Simulation summary

orthorhombic ClI3In4 (Cmmm) by r2SCAN+rVV10 => energy above hull 82 meV/atom, cohesive energy 2.59 eV/atom, density 4.74 g/cm³, formation energy with spin-orbit coupling -0.547 eV/atom